DFT results

Mg2ZnC3N6 (space group C2/m) / GGA-PBEsol / ΔH_f: -0.5 eV atom⁻¹
Y4Ni3Rh (space group Pmm2) / r²SCAN / ΔH_f: -0.5 eV atom⁻¹
SrCoRhO6 (space group P1) / r²SCAN+U / ΔH_f: -1.4 eV atom⁻¹
Nb2CSe2 (space group R-3m), initial structure: C2/m / LDA (remark: doubtful: it includes the strain energy of another functional's geometry) / ΔH_f: -0.9 eV atom⁻¹
Sc6WBi2 (space group P-62m) / r²SCAN / ΔH_f: -0.4 eV atom⁻¹
Ba2LaPd (space group P4/nmm) / r²SCAN / ΔH_f: -0.4 eV atom⁻¹
VMnCr (space group Cmmm), 1:1 superlattice / RPA@r²SCAN / ΔH_f: -0.1 eV atom⁻¹
Pd3In8Ga (space group Pm-3m) / r²SCAN / ΔH_f: -0.4 eV atom⁻¹
RaZrTi5O3N5 (space group I4/mmm) / r²SCAN / ΔH_f: -2.4 eV atom⁻¹
Rb2SrCr2O8 (space group R-3m) / HSE06 / ΔH_f: -2.0 eV atom⁻¹
CsVN2 (space group Immm) / r²SCAN / ΔH_f: -0.8 eV atom⁻¹
Ba4ZnSn (space group C2/c) / r²SCAN / ΔH_f: -0.4 eV atom⁻¹
Cu2ZnO4 (space group I4_1/a) / rev-vdW-DF2 (remark: doubtful: it includes the strain energy of another functional's geometry) / ΔH_f: -0.9 eV atom⁻¹
klockmannite CuSe (space group P63/mmc) / r²SCAN / ΔH_f: -0.2 eV atom⁻¹ [experiment: formation enthalpy = -39.5 kJ/mol (α, 298.15 K, direct synthesis calorimetry)]
LaRuGe3 (space group I4mm) / BEEF-vdW / ΔH_f: -0.6 eV atom⁻¹
SrV3O7 (space group Pmmn) / r²SCAN+U / ΔH_f: -2.7 eV atom⁻¹
SrMg2Pt (space group Cmcm) / LDA (remark: doubtful: it includes the strain energy of another functional's geometry) / ΔH_f: -0.6 eV atom⁻¹
Fe5Pt (space group P4/mmm) / r²SCAN / ΔH_f: -0.1 eV atom⁻¹
Al2SnSi2 (space group P2) / r²SCAN / ΔH_f: 0.1 eV atom⁻¹
Na2PbCeBr8 (space group P2/m) / r²SCAN+rVV10 / ΔH_f: -1.6 eV atom⁻¹
GaAl2BP4 (space group R3m) / LDA / ΔH_f: -0.3 eV atom⁻¹
Ti6WFe5 (space group Immm) / r²SCAN / ΔH_f: -0.1 eV atom⁻¹
Li3Fe2GaO6 (space group P-3m1) / r²SCAN+U / ΔH_f: -2.0 eV atom⁻¹
Sc2MgTiB4N2 (space group R-3m) / r²SCAN / ΔH_f: -1.2 eV atom⁻¹